| Compound | Symmetry | Method | Colour CIELAB (L*) | Colour CIELAB (a*) | Colour CIELAB (b*) | Colour CIELAB (C*) |
|---|---|---|---|---|---|---|
| Ni2CuZn6 | P-3m1 | r²SCAN | 71 | 6 | -14 | 15 |
| AgTa$_4$Te$_8$ | R$\bar{3}$m, #166 | r2SCAN+rVV10 | 63 | 5 | 2 | 5 |
| BaZn6Ga12 | R-3m | r²SCAN | 93 | 0.00 | 2 | 2 |
| ZrNbRh$_6$ | P6$_3$/mmc, #194 | r²SCAN | 81 | -1 | -3 | 3 |
| Y3MgN | Pmmm | r²SCAN | 78 | -3 | 8 | 9 |
| epsilon-Au$_3$In | - | r²SCAN | 83 | 1 | -1 | 1 |
| Y$_3$Sb$_2$As | P$\bar{3}$m1, #164 | r2SCAN+rVV10 | 69 | 0.00 | 1 | 2 |
| Mg$_2$RhAu$_4$ | I4/mmm, #139 | r²SCAN | 79 | 5 | -3 | 6 |
| Zr$_3$MoAl$_8$ | R3m, #160 | r²SCAN | 78 | 1 | 0.00 | 1 |
| Y$_5$RuAg$_4$ | P4/mmm, #123 | r²SCAN | 74 | 1 | 12 | 12 |
| BaZn$_2$ | Imma, #74 | r²SCAN | 79 | 0.00 | -5 | 5 |
| Ba$_4$Pd$_2$Bi$_5$ | P2/m, #10 | r2SCAN+rVV10 | 73 | 1 | -2 | 2 |